{"compound": "LiAgCrF6", "space_group": "C2/c", "method": "r2SCAN+U", "unit-cell volume (36 atoms) [Å³]": 428.4}